DFT results

Q: What does r²SCAN+D3(BJ) give for C5P4 in R3c?
A: The conventional cell volume (hexagonal axes) is 1165 Å³ and the number of atoms in the cell is 54.

Q: What does r²SCAN+rVV10 give for LiCl·H2O in Cmcm?
A: The cell volume V (Z = 8) is 432.4 Å³.

Task: estimate the r2SCAN result for CaBePH in P3m1.
Answer: conventional cell volume (4 atoms) 54.20 Å³

Task: estimate the PET-MAD-S 1.6 (machine-learned potential) result for ordered Si1.5Ge0.5C in Cmc2_1.
Answer: volume of the conventional unit cell 314.7 Å³, number of atoms in the cell 24 and volume per atom 13.11 Å³

Task: estimate the revPBE+D3(BJ) result for Ca12Bi2PSb3O3 in Fmm2.
Answer: unit cell volume 2060 Å³ and number of formula units Z 4

Task: estimate the r2SCAN result for Sr2Pt3AuSn4 in P-4m2.
Answer: unit cell volume 236.2 Å³, number of formula units Z 1 and volume per atom 23.62 Å³

Task: estimate the SCAN result for MoPt in Pmma.
Answer: volume of the conventional unit cell 59.40 Å³ and number of atoms in the cell 4

Task: estimate the HSE06 result for In4Sb3P in I-42m.
Answer: volume of the unit cell 518.7 Å³, number of formula units Z 2 and volume per atom 32.42 Å³

Q: What does PBE give for NaAlH4 in P-1?
A: The unit cell volume (12 atoms) is 205.7 Å³.

Task: estimate the Stillinger-Weber (force field) result for CdHg2Te3 in Cmc21.
Answer: cell volume V (24 atoms) 811.0 Å³

Q: What does r2SCAN give for PbGeF6 in R-3?
A: The unit cell volume (hexagonal axes) is 301.9 Å³ and the number of formula units Z is 3.

Task: estimate the r²SCAN+U result for Ba8Co6Nb2O23 in P-3m1.
Answer: volume of the conventional unit cell 526.9 Å³ and number of atoms in the cell 39

Task: estimate the HSE06 result for Sn2AlNbO6 in Pmm2.
Answer: unit-cell volume (Z = 1) 128.4 Å³ and volume per atom 12.84 Å³

Q: What does rVV10 give for BaBi2O4 in C2/m?
A: The unit-cell volume is 550.2 Å³ and the number of atoms in the cell is 28.

Task: estimate the PBE result for Ca3ZrSn2O9 in Cmmm.
Answer: unit cell volume (Z = 2) 412.4 Å³

Task: estimate the mBEEF result for ZrFeP in Pnma.
Answer: volume of the unit cell 163.4 Å³, number of atoms in the cell 12 and volume per atom 13.61 Å³